First-principles data

Bi2Sb4SeTe8 [#12] by SevenNet-0+D3(BJ) (machine-learned potential) => cell volume 944.6 Å³, number of atoms in the cell 30, volume per atom 31.49 Å³
PdSeO3 [#12] by r2SCAN+rVV10 => cell volume (20 atoms) 290.6 Å³
SrCd2P2 [#164] by PBEsol+D3(BJ) => cell volume (5 atoms) 111.9 Å³
InN [F-43m] by PET-MAD-S 1.6 (machine-learned potential) => cell volume 124.7 Å³, number of atoms in the cell 8, volume per atom 15.59 Å³
TiMoC [#156] by r2SCAN meta-GGA => cell volume 37.63 Å³, number of atoms in the cell 3, volume per atom 12.54 Å³
LuZnSn [Ima2] by SevenNet-0 (machine-learned potential) (remark: doubtful: it relaxed to a cell whose proportions differ from the given one's by over 8%) => cell volume 266.6 Å³, number of atoms in the cell 12
Zr2AlSn [#11] by r2SCAN meta-GGA => cell volume 171.4 Å³, number of formula units Z 2
CuTa16Mo7O48 [#12] by r2SCAN+U => cell volume 1714 Å³, number of atoms in the cell 144, volume per atom 11.90 Å³
Pt2BiSb [#57] by r2SCAN+rVV10 => cell volume 346.7 Å³, number of atoms in the cell 16
Fe26Pt3 [#166] by r2SCAN meta-GGA => cell volume (hexagonal axes, 87 atoms) 1065 Å³
CaRuRhP2 [#129] by r2SCAN meta-GGA => cell volume 158.9 Å³, number of atoms in the cell 10, volume per atom 15.89 Å³
Cu5Cl4Br [#139] by GFN1-xTB (tight binding) => cell volume 347.4 Å³, number of formula units Z 2